First-principles data

GGA-PBEsol gives Ga2AlBN4 (space group P3m1) a softest optical mode frequency at q = 0 (negative if unstable) of 112.3 1/cm. DFT-LDA predicts that beta-PdCu (-1.5% (111) biaxial strain) has a softest optical mode frequency at q = 0 (negative if unstable) of 222.3 1/cm.